First-principles data

Task: estimate the B3PW91 result for Li₂AgAsI₆ (No. 148).
Answer: calculated minimum direct energy gap 3.192 eV

Task: estimate the DD-RSH-CAM result for calcium hafnium oxide (CaHfO₃) (No. 148).
Answer: calculated minimum direct energy gap 8.312 eV

Q: What does DFT-PBEsol give for the (100) surface of RbICl (No. 2) (thickness t = 13.7 Å)?
A: The calculated minimum direct energy gap is 1.934 eV.

Q: What does TPSSh give for Li₂ThGeSe₄ (No. 10) (with the lattice vectors of Li₂ThSnSe₄)?
A: The calculated minimum direct energy gap is 2.265 eV.

Q: What does rVV10 give for MgSbO2F (P21/m)?
A: The calculated minimum direct energy gap is 3.638 eV.

Task: estimate the DFT-HSE06 result for Mg₂Cu₃SbO₆ (No. 167) (-0.8% equibiaxial strain in (10-10)).
Answer: calculated minimum direct energy gap 2.566 eV

Q: What does mBEEF give for SrAg2GeS4 (I222)?
A: The calculated minimum direct energy gap is 1.284 eV.

Q: What does TASK give for Al₅GaP₅As (No. 1)?
A: The calculated minimum direct energy gap is 2.471 eV.